{"formula": "Al₂GaBAs₄", "sg": "Pmm2", "case": "substitutional Ge impurity at the Ga site (GeGa), 1 in 4", "xc": "PET-OMat-S (machine-learned potential)", "substitution energy [eV]": 1.0}
{"formula": "yttrium rhodium platinum boride (YRh₂PtB)", "sg": "P4/mmm", "xc": "r2SCAN meta-GGA", "remark": "without LO-TO splitting", "highest phonon wavenumber at q = 0 (without LO–TO splitting) [cm-1]": 570}
{"formula": "MnO₅S", "sg": "P1̄", "xc": "r²SCAN+U", "average Bader charge of Mn [e]": 2.05, "average Bader charge of S [e]": 4.10, "average Bader charge of O [e]": -1.23}
{"formula": "RuIn₂ intermetallic", "sg": "P4/mmm", "case": "substitutional Ag impurity at the In site (AgIn), 1 in 16", "xc": "HSE06 hybrid DFT", "substitution energy [eV]": 0.9}